Calculated properties

r2SCAN predicts that In3Al5As8 (P3m1) has a unit cell volume of 398.0 Å³ and a number of atoms in the cell of 16.
MS1 gives Zr2TaRh (P4/mmm) a unit cell volume of 74.97 Å³ and a number of formula units Z of 1.
MS2 gives YTeBr (P4/nmm) a unit cell volume of 164.5 Å³, a number of formula units Z of 2 and a volume per atom of 27.41 Å³.
PBEsol+D3(BJ) predicts that Sr2BiSbO6 (R3) has a unit cell volume (hexagonal axes) of 461.7 Å³, a number of formula units Z of 3 and a volume per atom of 15.39 Å³.